Computed values

At the r2SCAN level, Cs1 O3 Ta1 (Fd-3m, no. 227) shows a total magnetic moment of 0.00 μB per formula unit. According to PBEsol, Ba2 Bi2 Cd1 (Ibam, no. 72) has a total magnetic moment of 0.00 μB per formula unit.